First-principles data

r2SCAN+rVV10 gives a self-trapped electron in SrCaMgSbAs (Cmc21) (remark: no self-trapped carrier was found) a polaron binding energy of 0.00 eV.